{"compound": "theta-tantalum mononitride", "space_group": "P-6m2, hexagonal", "method": "r2SCAN", "Δa/a (%) per 1% ΔV/V": 0.35, "percent expansion of the c axis for 1% volume expansion": 0.29}
{"compound": "LaSc3(BO3)4", "space_group": "C2/c", "method": "r2SCAN", "Δa/a (%) per 1% ΔV/V": 0.54, "Δb/b (%) per 1% ΔV/V": 0.08, "percent expansion of the c axis for 1% volume expansion": 0.46}
{"compound": "Al15YEr4", "space_group": "R-3m, rhombohedral", "method": "r2SCAN", "Δa/a (%) per 1% ΔV/V": 0.37, "percent expansion of the c axis for 1% volume expansion": 0.27}
{"compound": "NiTa2O6", "space_group": "P42/mnm", "method": "r2SCAN+U", "Δa/a (%) per 1% ΔV/V": 0.39, "percent expansion of the c axis for 1% volume expansion": 0.22}
{"compound": "MoZn3N4", "space_group": "Pmn21, orthorhombic", "method": "r2SCAN", "Δa/a (%) per 1% ΔV/V": 0.34, "Δb/b (%) per 1% ΔV/V": 0.34, "percent expansion of the c axis for 1% volume expansion": 0.32}
{"compound": "α-triphosphorus pentanitride", "space_group": "C2/c, monoclinic", "method": "r2SCAN", "Δa/a (%) per 1% ΔV/V": 0.28, "Δb/b (%) per 1% ΔV/V": 0.37, "percent expansion of the c axis for 1% volume expansion": 0.25}
{"compound": "IrP3O9", "space_group": "P-1", "method": "r2SCAN", "Δa/a (%) per 1% ΔV/V": 0.19, "Δb/b (%) per 1% ΔV/V": 0.47, "percent expansion of the c axis for 1% volume expansion": 0.31}
{"compound": "MnP-type platinum silicide", "method": "r2SCAN", "Δa/a (%) per 1% ΔV/V": 0.39, "Δb/b (%) per 1% ΔV/V": 0.33, "percent expansion of the c axis for 1% volume expansion": 0.28}
{"compound": "Zn7Nb6", "space_group": "R-3m, rhombohedral", "method": "r2SCAN", "Δa/a (%) per 1% ΔV/V": 0.34, "percent expansion of the c axis for 1% volume expansion": 0.32}
{"compound": "TiRu7O16", "space_group": "Immm", "method": "r2SCAN", "Δa/a (%) per 1% ΔV/V": 0.42, "Δb/b (%) per 1% ΔV/V": 0.40, "percent expansion of the c axis for 1% volume expansion": 0.19}
{"compound": "Cu3Si", "space_group": "Pmmn", "method": "r2SCAN", "Δa/a (%) per 1% ΔV/V": 0.26, "Δb/b (%) per 1% ΔV/V": 0.36, "percent expansion of the c axis for 1% volume expansion": 0.38}
{"compound": "AlTiIr2", "space_group": "I4/mmm, tetragonal", "method": "r2SCAN", "Δa/a (%) per 1% ΔV/V": 0.33, "percent expansion of the c axis for 1% volume expansion": 0.35}
{"compound": "tricobalt boride", "space_group": "Pnma, orthorhombic", "method": "r2SCAN", "remark": "In frozen waves, with the same functional and other k-points, the mode nearest to the one at 370i cm⁻¹ lies at 170i, so that frequency is doubtful; In frozen waves, with the same functional and other k-points, the mode nearest to the one at 61 cm⁻¹ lies at 76, so that frequency is doubtful", "Δa/a (%) per 1% ΔV/V": 0.34, "Δb/b (%) per 1% ΔV/V": 0.30, "percent expansion of the c axis for 1% volume expansion": 0.36}
{"compound": "tetragonal RuNb", "method": "r2SCAN", "Δa/a (%) per 1% ΔV/V": 0.33, "percent expansion of the c axis for 1% volume expansion": 0.34}
{"compound": "CuFeSb", "space_group": "P4/nmm, tetragonal", "method": "r2SCAN", "Δa/a (%) per 1% ΔV/V": 0.33, "percent expansion of the c axis for 1% volume expansion": 0.34}
{"compound": "BaSeF", "space_group": "C2/m, monoclinic", "method": "r2SCAN+rVV10", "Δa/a (%) per 1% ΔV/V": 0.24, "Δb/b (%) per 1% ΔV/V": 0.24, "percent expansion of the c axis for 1% volume expansion": 0.50}
{"compound": "CrCaF5", "space_group": "C2/c, monoclinic", "method": "r2SCAN+U", "Δa/a (%) per 1% ΔV/V": 0.27, "Δb/b (%) per 1% ΔV/V": 0.39, "percent expansion of the c axis for 1% volume expansion": 0.32}
{"compound": "Mn3Al9Si", "space_group": "P63/mmc", "method": "r2SCAN", "Δa/a (%) per 1% ΔV/V": 0.31, "percent expansion of the c axis for 1% volume expansion": 0.39}
{"compound": "sodium tetrahydroxyzincate", "space_group": "P21/c, monoclinic", "method": "r2SCAN", "Δa/a (%) per 1% ΔV/V": 0.35, "Δb/b (%) per 1% ΔV/V": 0.38, "percent expansion of the c axis for 1% volume expansion": 0.34}
{"compound": "La3Mn2Sb3O14", "space_group": "R-3m", "method": "r2SCAN+U", "Δa/a (%) per 1% ΔV/V": 0.34, "percent expansion of the c axis for 1% volume expansion": 0.31}
{"compound": "arsenic(V) sulfide", "space_group": "Fdd2, orthorhombic", "method": "r2SCAN+rVV10", "Δa/a (%) per 1% ΔV/V": 0.40, "Δb/b (%) per 1% ΔV/V": 0.12, "percent expansion of the c axis for 1% volume expansion": 0.49}
{"compound": "Ta2AlO6", "space_group": "P42/mnm, tetragonal", "method": "r2SCAN", "Δa/a (%) per 1% ΔV/V": 0.36, "percent expansion of the c axis for 1% volume expansion": 0.28}